Cu3Mo2Pt6W (Cmmm) by DFT (r2SCAN) → calculated electronic band gap 0.00 eV
PdSc6Si2 (P31m), neutral vacancy on the scandium sublattice (V(Sc)) (11-fold site), 27-atom cell, chemical potentials of the pure elements by N12 (remark: doubtful: it includes the strain energy of another functional's geometry) → formation energy 2.64 eV
wurtzite boron phosphide, +6.75% shear, axes [1-100] and [11-20] by PBE0-1/3 → calculated electronic band gap 2.07 eV [experiment: unstrained BP (adamantine, F-43m): band gap = 2.0 eV (300 K)]
Ni8GeP2 (Immm) by DFT (r2SCAN) → electric field gradient Vzz at Ge 4.74 ×10²¹ V/m², Ge quadrupolar asymmetry parameter ηQ 0.00, unsigned quadrupole coupling constant (QCC) of Ge 22.5 MHz, position of the highest-frequency peak in the germanium NQR spectrum 3.75 MHz, electric field gradient Vzz at P -1.74 ×10²¹ V/m², P quadrupolar asymmetry parameter ηQ 0.64
Sr2LaNpP4 (P2/m) by r²SCAN+rVV10 → Np–P nearest-neighbor distance 2.74 Å, La–P nearest-neighbor distance 2.96 Å, Sr–P nearest-neighbor distance 3.04 Å
CuRh2 (P-3m1), same cell size and shape as IrRh2 by HISS → calculated electronic band gap 0.00 eV
ClGaTe (P2_1/m) by DD-PBE0 → calculated smallest valence-to-conduction band gap at the same k-point 2.492 eV
interface between TiAl (101) and Ti-terminated Mn5Si3-structured Ti5Si3 (10−11) by r²SCAN+rVV10 → work of separation 3.35 J m⁻², effective work of adhesion min(W_sep, 2γ_metal) 3.35 J m⁻², contact angle 51 degrees, interface distance d_int 1.91 Å